Computed values

Compound, Symmetry, Functional, Result
Ti₄InC₂Te, #187, r2SCAN, energy above hull 89 meV/atom; cohesive energy 5.61 eV/atom; states at Fermi level 0.29 per eV per atom; unenhanced Sommerfeld coefficient 5.44 mJ/(mol K²); density 6.29 g/cm³; formation energy with spin-orbit coupling -0.781 eV/atom
Y6Pt2Se3S, C2/m, r2SCAN, energy above hull 28 meV/atom; cohesive energy 5.72 eV/atom; states at Fermi level 0.50 per eV per atom; unenhanced Sommerfeld coefficient 14.2 mJ/(mol K²); density 6.82 g/cm³; formation energy with spin-orbit coupling -1.836 eV/atom
YCr5Fe7, Imm2, r2SCAN, energy above hull 170 meV/atom; cohesive energy 4.01 eV/atom; states at Fermi level 0.54 per eV per atom; unenhanced Sommerfeld coefficient 16.5 mJ/(mol K²); density 6.83 g/cm³
Cs₂PuBr₄, #139, r2SCAN+rVV10, energy above hull 40 meV/atom; cohesive energy 3.52 eV/atom; states at Fermi level 0.07 per eV per atom; unenhanced Sommerfeld coefficient 1.19 mJ/(mol K²); density 4.57 g/cm³; formation energy with spin-orbit coupling -1.868 eV/atom
Y₂MgRu₅Si₂, #127, r2SCAN, energy above hull 71 meV/atom; cohesive energy 5.61 eV/atom; states at Fermi level 0.82 per eV per atom; unenhanced Sommerfeld coefficient 19.2 mJ/(mol K²); density 7.81 g/cm³
W₂Mo₅, #12, r2SCAN, energy above hull 3 meV/atom; cohesive energy 6.30 eV/atom; states at Fermi level 0.51 per eV per atom; unenhanced Sommerfeld coefficient 8.47 mJ/(mol K²); density 12.79 g/cm³; formation energy with spin-orbit coupling 0.005 eV/atom
Ta₆ReTc, #139, r2SCAN, energy above hull 17 meV/atom; cohesive energy 8.00 eV/atom; states at Fermi level 0.56 per eV per atom; unenhanced Sommerfeld coefficient 10.56 mJ/(mol K²); density 16.71 g/cm³; formation energy with spin-orbit coupling -0.310 eV/atom
PdPt₂AgB, #123, r2SCAN, energy above hull 75 meV/atom; cohesive energy 5.08 eV/atom; states at Fermi level 0.11 per eV per atom; unenhanced Sommerfeld coefficient 1.25 mJ/(mol K²); density 14.02 g/cm³; formation energy with spin-orbit coupling -0.150 eV/atom
Sc₄CSe₂S, #10, r2SCAN, energy above hull 8 meV/atom; cohesive energy 5.68 eV/atom; states at Fermi level 0.34 per eV per atom; unenhanced Sommerfeld coefficient 6.40 mJ/(mol K²); density 4.47 g/cm³
BaPt₃Au₂, #191, r2SCAN, energy above hull 3 meV/atom; cohesive energy 4.88 eV/atom; states at Fermi level 0.61 per eV per atom; unenhanced Sommerfeld coefficient 8.58 mJ/(mol K²); density 15.21 g/cm³; formation energy with spin-orbit coupling -0.542 eV/atom
Cu₂Si, #8, r2SCAN, energy above hull 124 meV/atom; cohesive energy 4.10 eV/atom; states at Fermi level 0.25 per eV per atom; unenhanced Sommerfeld coefficient 1.77 mJ/(mol K²); density 7.08 g/cm³
Zr₄CoAu, #123, r2SCAN, energy above hull 31 meV/atom; cohesive energy 5.48 eV/atom; states at Fermi level 0.49 per eV per atom; unenhanced Sommerfeld coefficient 6.90 mJ/(mol K²); density 8.64 g/cm³; formation energy with spin-orbit coupling -0.334 eV/atom
Au₃Sb₂, #164, r2SCAN, energy above hull 79 meV/atom; cohesive energy 3.03 eV/atom; states at Fermi level 0.47 per eV per atom; unenhanced Sommerfeld coefficient 5.60 mJ/(mol K²); density 12.19 g/cm³; formation energy with spin-orbit coupling 0.052 eV/atom
La2NiSb2, P63/mmc, r2SCAN+rVV10, energy above hull 45 meV/atom; cohesive energy 4.96 eV/atom; states at Fermi level 0.16 per eV per atom; unenhanced Sommerfeld coefficient 1.90 mJ/(mol K²); density 6.93 g/cm³; formation energy with spin-orbit coupling -1.173 eV/atom
Y₃Ru₂Al₉, #71, r2SCAN, energy above hull 62 meV/atom; cohesive energy 4.70 eV/atom; states at Fermi level 0.45 per eV per atom; unenhanced Sommerfeld coefficient 14.8 mJ/(mol K²); density 4.63 g/cm³
TaMnNi₁₄, #123, r2SCAN, energy above hull 43 meV/atom; cohesive energy 4.86 eV/atom; states at Fermi level 1.10 per eV per atom; unenhanced Sommerfeld coefficient 41.4 mJ/(mol K²); density 9.89 g/cm³; formation energy with spin-orbit coupling -0.094 eV/atom